Computed values

We ran r²SCAN on Ba3In4Al2 (C2/m) and found that its reflectance trough wavelength is 620 nm and its R_min at the reflectivity dip is 27 %.
When Ni3Zn7 (C2/m) is calculated with r²SCAN, the reflectance trough wavelength is 590 nm and the R_min at the reflectivity dip is 42 %.
When ZrTiFe2 (P4/mmm) is calculated with r²SCAN, the reflectance trough wavelength is 480 nm and the R_min at the reflectivity dip is 47 %.
We ran r²SCAN on La2MnAgC (P4/mmm, #123) and found that its reflectance trough wavelength is 660 nm and its R_min at the reflectivity dip is 42 %.
When Y2Mg2Zn15 (R-3m, #166) is calculated with r²SCAN, the reflectance trough wavelength is 700 nm and the R_min at the reflectivity dip is 61 %.
When TaRu5 (Cmmm, #65) is calculated with r²SCAN, the reflectance trough wavelength is 530 nm and the R_min at the reflectivity dip is 65 %.
We ran r²SCAN+rVV10 on La6P3OS2 (C2/m, #12) and found that its reflectance trough wavelength is 730 nm and its R_min at the reflectivity dip is 4 %.
When Nb2Pd3 (I4/mmm, #139) is calculated with r²SCAN, the reflectance trough wavelength is 400 nm and the R_min at the reflectivity dip is 51 %.
We ran r²SCAN on Sr2Pt4AuSb3 (P-4m2, #115) and found that its reflectance trough wavelength is 720 nm and its R_min at the reflectivity dip is 48 %.
When MgSi (Cmcm) is calculated with r²SCAN, the reflectance trough wavelength is 710 nm and the R_min at the reflectivity dip is 40 %.
We ran r²SCAN on CaRhB4 (Cmmm, #65) and found that its reflectance trough wavelength is 420 nm and its R_min at the reflectivity dip is 41 %.
When HfPtCuZn (F-43m, #216) is calculated with r²SCAN, the reflectance trough wavelength is 490 nm and the R_min at the reflectivity dip is 27 %.
We ran r²SCAN+rVV10 on rocksalt EuTe (Fm-3m, #225) and found that its reflectance trough wavelength is 740 nm and its R_min at the reflectivity dip is 18 %.
We ran r²SCAN on Zr2Rh3Ir3 (Pmmm, #47) and found that its reflectance trough wavelength is 520 nm and its R_min at the reflectivity dip is 46 %.
When CaCu4Au (F-43m, #216) is calculated with r²SCAN, the reflectance trough wavelength is 500 nm and the R_min at the reflectivity dip is 51 %.
We ran r²SCAN on ScHf2Rh5 (Pbam, #55) and found that its reflectance trough wavelength is 440 nm and its R_min at the reflectivity dip is 47 %.